DFT results

Formula	Symmetry	Functional	Remark	Result
BaSi₂O₅	Cmce	DFT-HSE06	-	total spin moment 0.00 μB/formula unit
MoTe₂	P6₃/mmc	HSE06+D3	-	net moment 0.00 μB per formula unit
CuMn₃Ca₂Ge₄	P-4m2	DFT-r2SCAN	-	magnetic moment 3.95 μB per formula unit
W₂Si₃	I4/mmm	DFT-r2SCAN	-	net moment per formula unit 0.00 μB
TbPtC2	Amm2	MS-B86bl	another spin order may be lower	magnetic moment 5.87 μB/formula unit
TaRh	P4/mmm	DFT-PBEsol	-	net moment per formula unit 0.00 μB
VMnCuO₄	Cmcm	DFT-HSE06	-	net magnetic moment 0.00 μB/formula unit
KRb₃Se₂	R-3m	DFT-r2SCAN	-	net magnetic moment per formula unit 0.00 μB
Dion–Jacobson layered perovskite Ta₂LaCsO₇	-	r2SCAN+rVV10	-	net moment per formula unit 0.00 μB
double perovskite RhLa₂MgO₆	-	DFT-r2SCAN	-	magnetic moment 1.0 μB/formula unit
B₁₀O₉N₄	P-62m	DFT-r2SCAN	-	net magnetic moment per formula unit 0.00 μB
Hg₂PbO₄	Pbam	DFT-r2SCAN	-	total magnetic moment 0.00 μB per formula unit
Pt₆VTiSc₄	C2/m	rMS-RPBEl	another spin order may be lower	magnetic moment 3.02 μB per formula unit
Ru₄SrKAs₄	P4/mmm	DFT-r2SCAN	-	magnetic moment 0.00 μB per formula unit
PdSe₂	Pa-3	optB86b-vdW	-	net moment per formula unit 0.00 μB
Cu₂Pt₃	R-3m	DFT-r2SCAN	-	net magnetic moment per formula unit 0.00 μB
MnTlFrF₅	Pmmm	DFT-r2SCAN	-	total spin moment 0.00 μB/formula unit
Cu₂NaCsSe₂	P-3m1	DFT-r2SCAN	-	total magnetic moment 0.00 μB/formula unit
NiK₂F₅	P4/mmm	r2SCAN+U	-	magnetic moment 0.00 μB per formula unit
AlSrSiN₃	Cc	DFT-r2SCAN	-	net moment per formula unit 0.00 μB
Ru₄V₃Zr	P4/mmm	AM05	another spin order may be lower	net magnetic moment 1.88 μB per formula unit
TiNbCo4	F-43m	revPBE	-	total magnetic moment 1.49 μB/formula unit
AgAuCu2F12	C2	DFT (LDA)	-	magnetic moment 0.00 μB/formula unit
Sc₃Gd₂Rb₅O₁₀	Cmcm	r2SCAN+rVV10	-	total magnetic moment per formula unit 0.00 μB